Computed values

In2Sc3LiMg2 in P-4m2
functional: MACE-MPA-0 (machine-learned potential)
unit-cell volume (Z = 1): 176.5 Å³
volume per atom: 22.06 Å³

Au3Si in P63/mmc
functional: HSE12s
unit cell volume (Z = 2): 136.9 Å³